{"formula": "trigonal ScCsTe2", "sg": "P-3m1", "xc": "r²SCAN+rVV10", "net spin moment [μ_B/atom]": 0.00}
{"formula": "rhombohedral BiFeO3", "sg": "R3c", "case": "+2.25% shear strain between [1-100] and [0001]", "xc": "r²SCAN", "net spin moment [μ_B/atom]": 0.00, "measured": "BiFeO3 (perovskite): saturation moment per atom = 0.01 μB (in a saturating field, 5 K, weak ferromagnetism of canted antiferromagnet, epitaxial film, SQUID magnetometry)"}
{"formula": "SrBi4Ti4O15", "sg": "Cmc21", "xc": "r²SCAN+rVV10", "net spin moment [μ_B/atom]": 0.00}
{"formula": "rhombohedral AlInMgS4", "sg": "R3m", "xc": "r²SCAN", "net spin moment [μ_B/atom]": 0.00}